## Ca₂CuTe₄O₁₀F₂ (P1̄)
r²SCAN+U results
O 2p PDOS per atom integrated over occupied states: 5.1
occupied O 2p band centre relative to the VBM: -2.40 eV
F 2p PDOS per atom integrated over occupied states: 5.6
occupied F 2p band centre relative to the VBM: -3.17 eV

## Cr₃GaZn₂Te₈ (R3̄m)
r²SCAN+rVV10 results
C11: 99.2 GPa
C12: 40.1 GPa
C13: 35.9 GPa
C33: 107 GPa
C44: 25.0 GPa
C14: 6.0 GPa

## ZrTaCN (Pmm2)
PET-OMat-S (machine-learned potential) results
lowest ω_opt(Γ) (< 0 if imaginary): 135.4 cm^-1

## Pd₂TiSrSb₂ (I4̄2d)
r2SCAN meta-GGA results
formation enthalpy: -0.76 eV/atom

## Au₂O₃(010) (Fdd2) on top of InGaSb₂(100) (P4̄m2) [zincblende (110)]
r²SCAN+rVV10 with HSE06 band edges results
valence band offset (Au₂O₃ relative to InGaSb₂): -1.33 eV
conduction band offset (Au₂O₃ relative to InGaSb₂): 1.06 eV

## ordered MgTe₀.₅S₀.₅ (I4̄2d), holes
HSE06 + SOC results
Seebeck coefficient at 300 K and a carrier concentration of 1e+18 cm⁻³: 633 μV K⁻¹
Seebeck coefficient at 300 K and a carrier concentration of 1e+19 cm⁻³: 437 μV K⁻¹
Seebeck coefficient at 300 K and a carrier concentration of 1e+20 cm⁻³: 257 μV K⁻¹
Seebeck coefficient at 300 K and a carrier concentration of 1e+21 cm⁻³: 126 μV K⁻¹

## Co₁.₅Rh₀.₅MnAl (Fm3̄m), statistically disordered mixed crystal
r2SCAN meta-GGA results
formation enthalpy: -0.46 eV/atom

## Bi₂TlCl₇ (P1̄)
r²SCAN+rVV10 results
Tl 6s PDOS per atom integrated over occupied states: 2.0
occupied Tl 6s band centre relative to the VBM: -2.53 eV
Tl 6p PDOS per atom integrated over occupied states: 0.7
Bi 6s PDOS per atom integrated over occupied states: 2.0
occupied Bi 6s band centre relative to the VBM: -8.91 eV
Bi 6p PDOS per atom integrated over occupied states: 1.8

## TcBa₂LiN₄ (P2₁/m)
r2SCAN meta-GGA results
effective mass of holes in the [101] direction: 3.2 m_e
hole effective mass along b: 3.6 m_e
hole effective mass along a direction 8° from [101̄]: 26 m_e

## Ag5Zn (R32)
r2SCAN meta-GGA results
free-carrier plasma frequency: 7.97 eV
rms Fermi velocity ⟨v_F²⟩^(1/2): 12.5 ×10⁵ m/s
product of electrical resistivity ρ and carrier mean free path λ: 10.1 ×10⁻¹⁶ Ω m²
smallest principal plasma frequency: 7.88 eV
maximum plasma energy ħω_p: 8.14 eV
product of resistivity and electron mean free path along the most favourable axis: 9.96 ×10⁻¹⁶ Ω m²

## BaZn2Al5 (Immm)
r2SCAN meta-GGA results
NN Zn–Al separation: 2.52 Å
NN Ba–Zn separation: 3.35 Å

## PtZrVS₆ (P3m1), cell parameters taken from HfZrPtS₆
r²SCAN+D3(BJ) results
remark: doubtful: the result may have an error that comes from the set-up or the analysis
lowest ω_opt(Γ) (< 0 if imaginary): -203.8 cm^-1

## Mg2AgGa2 (P4/mbm)
r2SCAN meta-GGA results
perceptual lightness L*: 84
CIELAB a*: -2
CIELAB b*: -7
colour coordinate C* (CIELAB): 7

## Sn₃Cu₂Ca₃ (C2/m)
r2SCAN meta-GGA results
V/N: 24.2 Å3/atom

## barium thiocyanate (C2/c), (111̄) surface plane, S termination above C, from the bulk band edges
HSE06 hybrid DFT results
surface IP: 7.12 eV

## Sc3RuPt2Ga3 (P-62m)
r2SCAN meta-GGA results
median phonon energy weighted by contribution to the resistivity at 77 K: 12 meV

## V₃Nb₂Si₄ (P2₁/c)
r2SCAN meta-GGA results
inverse volume compressibility: 198 GPa

## Au(111) (Fm3̄m) contact on Tb₂O₂Te(103) (I4/mmm)
r²SCAN+rVV10 with HSE06 band edges results
remark: this method failed a lab check: a barrier's change between two metals on one substrate; 4f levels left out
n-type barrier height: 0.978 eV
p-type barrier height: 0.787 eV

## SiTeS (P2₁/c)
r²SCAN+rVV10 results
shear modulus μ: 11 GPa
E: 28 GPa

## Pd₂CoTi₃ (P4/mmm), (101) surface plane, 10.8 Å thick
DFT (PBEsol) results
net magnetization: 0.00 μB/atom

## SrMgPdCu (R3m)
r2SCAN meta-GGA results
ρλ along the worst axis: 21.6 ×10⁻¹⁶ Ω m²

## ordered Cr₂Se₁.₅S₁.₅ (R3)
r²SCAN and PBEsol+U results
remark: signs depend on the cell's orientation
d11: 0.7 pC/N
d14: 1.2 pC/N
d15: -0.1 pC/N
d22: -0.5 pC/N
d31: 0.6 pC/N
d33: -1.0 pC/N

## Rb2TlRhCl6 (Fm-3m)
r²SCAN+rVV10 results
hull distance: 29 meV atom⁻¹
cohesive energy (E_coh): 3.32 eV/atom
ρ_calc: 4.00 g/cm^3
formation enthalpy with spin-orbit coupling: -1.532 eV/atom

## AlZn₂Sr₂ (C2/m)
r2SCAN meta-GGA results
zz component of the Al electric-field-gradient tensor in its principal axis system: 1.28 ×10²¹ V/m²
EFG asymmetry parameter η at the Al site: 0.00
abs(CQ) for Al: 4.53 MHz
position of the highest-frequency peak in the aluminum NQR spectrum: 1.36 MHz